Q: What does WC give for CsKPdH6 [F-43m]?
A: The cell volume is 627.2 Å³ and the number of atoms in the cell is 36.

Q: What does r2SCAN meta-GGA give for ScPtCu2 [I4/mmm]?
A: The volume of the conventional unit cell is 115.3 Å³, the number of atoms in the cell is 8 and the volume per atom is 14.41 Å³.

Task: estimate the r2SCAN meta-GGA result for Sr3(SeO3)2Cl2 [C2].
Answer: unit-cell volume (Z = 2) 488.0 Å³ and volume per atom 18.77 Å³

Task: estimate the DFT (PBE) result for ordered Ti0.5Zr0.5Si [Pmc21].
Answer: volume of the unit cell 131.6 Å³ and number of atoms in the cell 8

Q: What does SevenNet-l3i5 (machine-learned potential) give for Au2Ag3 [I4/mmm]?
A: The unit-cell volume (10 atoms) is 180.8 Å³.

Task: estimate the PET-OMat-S (machine-learned potential) result for Ta8VCr3Fe4 [P4/mmm].
Answer: volume of the unit cell 233.9 Å³, number of formula units Z 1 and volume per atom 14.62 Å³

Q: What does DFT (PBEsol) give for MgZnGeS4 [I-4]?
A: The volume of the conventional unit cell (14 atoms) is 296.9 Å³.

Task: estimate the r2SCAN+rVV10 result for BiHgO2Cl [P21/m].
Answer: cell volume V 192.6 Å³, number of atoms in the cell 10 and volume per atom 19.26 Å³

Q: What does r2SCAN meta-GGA give for W6Fe7 [R-3m]?
A: The conventional cell volume (hexagonal axes, Z = 3) is 516.4 Å³ and the volume per atom is 13.24 Å³.

Task: estimate the r2SCAN meta-GGA result for PbSb2O6-type SrSb2O6 [P-31m].
Answer: volume of the unit cell (9 atoms) 130.9 Å³

Q: What does PW91 give for CuPdNiZn [F-43m]?
A: The unit cell volume is 205.9 Å³ and the number of atoms in the cell is 16.

Task: estimate the r2SCAN0 result for BeCd6SeTe6 [R3m].
Answer: unit cell volume (hexagonal axes, 42 atoms) 1356 Å³ and volume per atom 32.29 Å³

Q: What does r2SCAN+D3(BJ) give for ordered Ge0.5Si0.5TiSb [P-4m2]?
A: The unit cell volume is 107.9 Å³, the number of atoms in the cell is 6 and the volume per atom is 17.98 Å³.

Q: What does PET-OMAD-S (machine-learned potential) give for A15 Mo3Ge [Pm-3n]?
A: The unit-cell volume (8 atoms) is 118.0 Å³ and the volume per atom is 14.76 Å³.

Q: What does PET-OMat-S (machine-learned potential) give for Ag2Cu3NiSn2 [Pm]?
A: The cell volume V is 127.0 Å³ and the number of atoms in the cell is 8.

Task: estimate the r2SCAN+U result for MgTiTeO6 [P42nm].
Answer: unit cell volume 194.4 Å³, number of atoms in the cell 18 and volume per atom 10.80 Å³

Q: What does r2SCAN+rVV10 give for FrLuHgS3 [Cmcm]?
A: The volume of the unit cell (Z = 4) is 671.8 Å³.

Task: estimate the DFT (PBEsol) result for ordered Ta2.5Nb0.5Si2 [P4/m].
Answer: unit cell volume 155.0 Å³ and number of atoms in the cell 10

Q: What does DFT-LDA give for RhInBr6 [C2]?
A: The volume of the conventional unit cell is 425.0 Å³, the number of atoms in the cell is 16 and the volume per atom is 26.56 Å³.

Q: What does DFT-LDA give for hexagonal ZrP [P63/mmc]?
A: The cell volume is 143.1 Å³ and the number of atoms in the cell is 8.

Task: estimate the r2SCAN meta-GGA result for CsY3Al4Te2 [P-6m2].
Answer: volume of the conventional unit cell (10 atoms) 288.6 Å³

Task: estimate the DFT (PBEsol) result for TaMoN [P3m1].
Answer: conventional cell volume (Z = 1) 38.02 Å³ and volume per atom 12.67 Å³

Task: estimate the DFT-LDA result for ordered Sc0.2In0.4Ga0.4N [Imm2].
Answer: unit-cell volume (20 atoms) 263.5 Å³

Q: What does HSE06 hybrid DFT give for Ti2TaSi6 [C222]?
A: The conventional cell volume is 252.8 Å³ and the number of formula units Z is 2.